Computed values

We ran r2SCAN on monoclinic RbGaBP2O8(OH) (P2_1/c) and found that its nearest-neighbour bond length d(H–O) is 0.96 Å, its nearest-neighbour bond length d(B–O) is 1.46 Å, its nearest-neighbour bond length d(P–O) is 1.51 Å, its nearest-neighbour bond length d(Ga–O) is 1.91 Å and its nearest-neighbour bond length d(Rb–O) is 2.93 Å.

When orthorhombic ZrTa4 (Fmmm) is calculated with PBEsol, the volume per atom is 18.4 Å^3/atom.

We ran HSE06+SOC on electrons as charge carriers in monoclinic Na2MgGeO4 (Pc) and found that its thermoelectric power (TEP) at 600 K with doping of 1e+18 per cubic centimetre is -470 μV/K, its thermoelectric power (TEP) at 600 K with doping of 1e+19 per cubic centimetre is -276 μV/K and its thermoelectric power (TEP) at 600 K with doping of 1e+20 per cubic centimetre is -108 μV/K.

When MnN2S2 (P-1) is calculated with r²SCAN+rVV10 and PBEsol+U, the frequency of the strongest IR mode is 282 1/cm, the maximum IR mode intensity is 868 km/mol, the sum of IR intensities is 1547 km/mol and the frequency of the highest polar LO mode is 2401 1/cm.

Experimentally, ZnSe (F-43m) has a band gap of 2.82 eV (zincblende, 0 K). We ran B1WC on zinc-blende ZnSe (F-43m) and found that its computed bandgap energy is 2.23 eV.

When orthorhombic MnFe6Ge6 (Immm) is calculated with r2SCAN, the nearest-neighbour bond length d(Fe–Ge) is 2.47 Å, the closest Ge–Ge contact distance is 2.59 Å and the nearest-neighbour bond length d(Mn–Ge) is 2.76 Å.

We ran HSE06 on InAl3AsSb3 (Cm) (at 3 GPa) and found that its minimum optical phonon frequency ω_min at the Γ point (imaginary modes negative) is 38.41 1/cm.

We ran r²SCAN+rVV10 on Pnma LaFeO3(100) on P-4m2 Ga2AsP(112) [zincblende (110)] and found that its work per unit area to separate the interface into two free surfaces is 1.41 J/m2, its shortest interfacial contact distance is 1.95 Å and its interfacial dipole energy is -1.51 eV.

We ran r2SCAN on rhombohedral UB2C (R-3m) and found that its occupation n_6d per U atom is 2.3, its band center ε_6d − E_F of occupied U states is -4.31 eV, its occupation n_5f per U atom is 2.9, its band center ε_5f − E_F of occupied U states is -0.90 eV, its occupation n_2p per B atom is 2.3 and its band center ε_2p − E_F of occupied B states is -4.80 eV.

When triclinic C10H18AgN3O6 (P-1) is calculated with r²SCAN+rVV10, the ∂E_g/∂p is -57.1 meV/GPa, the computed change in band gap per unit volumetric strain is 0.91 eV, the computed direct band gap deformation potential ∂E_g,dir/∂ln V is 0.91 eV and the bulk modulus B is 16.0 GPa.

We ran r²SCAN with HSE06 band edges on Mg on Ga's site in ZnInGaO4 (Cmcm) (remark: further charges may be stable) and found that its charge-state transition level (0/-1) referenced to the VBM is 1.27 eV and its charge-state transition level (0/-1) under the CBM is 1.47 eV.

We ran r²SCAN+rVV10 on the neutral point defect v_Bi in tetragonal Sc4BiSb3 (I4/mmm) (Bi-rich) and found that its unrelaxed E_form is 2.94 eV and its variation of the total magnetic moment is 0.0 Bohr magnetons.

When rhombohedral CaZnAsBr (R-3m) is calculated with r²SCAN+rVV10, the electron effective mass in the ab plane is 0.11 mₑ.

When orthorhombic Ba2Pd (Pnma) is calculated with r2SCAN, the maximum zone-center phonon frequency without the nonanalytic correction is 93 1/cm, the min. optical phonon freq. is 19 1/cm and the frequency ω for in-phase motion of barium and its periodic copies is 65.3 1/cm.

When tetragonal MnNi2 (110) (I4/mmm) is calculated with r2SCAN, the surface energy per unit area is 2.13 J/m2.

We ran r²SCAN+rVV10 on monoclinic Ca(H2PO2)2 (calcium hypophosphite) (C2/c) and found that its single-layer thickness (outermost atoms, center to center) is 6.48 Å, its center-to-center distance between adjacent layers in the bulk is 7.31 Å and its shortest interatomic distance between layers is 2.29 Å.